HSE06 gives CaPtO3 [Cmcm] a calculated direct band gap of 3.21 eV.
r2SCAN+rVV10 predicts that Cs2Hg3S4 [Ibam] has a crystal density of 6.33 g/cm^3, an energy above the lowest-energy combination of other phases of -49 meV atom⁻¹ and an E_coh of 2.54 eV/atom.